First-principles data

Formula & Symmetry & Method & Result \\
\hline
Ga$_{2}$Ag$_{3}$Sc$_{4}$ & C2/m & r²SCAN & unit cell volume 345.4 Å³; number of atoms in the cell 18 \\
Zn$_{3}$Mg$_{2}$Se$_{3}$Te$_{2}$ & R3m & r²SCAN & unit-cell volume (hexagonal axes, 30 atoms) 797.0 Å³; volume per atom 26.57 Å³ \\
BiSeS$_{5}$ & P1 & r2SCAN+rVV10 & volume of the unit cell 398.3 Å³; number of formula units Z 2 \\
Y$_{2}$AsSb & P4/mmm & PBEsol & cell volume V 105.1 Å³; number of formula units Z 1 \\
ScAg$_{2}$NaCl$_{6}$ & R3 & PBEsol & volume of the conventional unit cell (hexagonal axes) 694.4 Å³; number of atoms in the cell 30 \\
ScFeSb$_{2}$O$_{6}$ & P2$_{1}$/c & r2SCAN+U+rVV10 & volume of the unit cell (20 atoms) 244.0 Å³ \\
ordered Cd$_{0.5}$Zn$_{0.5}$O & P$\bar{4}$m2 & PBE+U & unit-cell volume 56.64 Å³; number of atoms in the cell 4; volume per atom 14.16 Å³ \\
4H-Ag & P6$_{3}$/mmc & GFN1-xTB (tight binding) & conventional cell volume (4 atoms) 75.71 Å³ \\
Ag$_{2}$Sr$_{2}$PAs & P$\bar{6}$m2 & r²SCAN & volume of the unit cell 144.7 Å³; number of formula units Z 1 \\
AuK$_{5}$O$_{2}$Te & P4/mmm & HSE06 & unit cell volume 270.6 Å³; number of atoms in the cell 9 \\
MoZnN$_{2}$ & P6$_{3}$mc & r²SCAN & unit cell volume (8 atoms) 83.97 Å³ \\
Tb$_{2}$Ba$_{3}$P$_{4}$S$_{16}$ & Pbcn & AM05 & cell volume V 2495 Å³; number of atoms in the cell 100 \\
Ti5Pd25Te8 & I4/m & PBEsol & unit cell volume (Z = 2) 1474 Å³ \\
CeTl$_{2}$F$_{6}$ & Immm & r²SCAN & unit-cell volume (Z = 2) 334.3 Å³; volume per atom 18.57 Å³ \\
Ga$_{4}$AgCu$_{3}$Ca$_{2}$ & P$\bar{4}$m2 & r²SCAN & unit cell volume (Z = 1) 180.5 Å³ \\
NaCl-type BaS & - & PBEsol & unit-cell volume 255.2 Å³; number of atoms in the cell 8; volume per atom 31.89 Å³ \\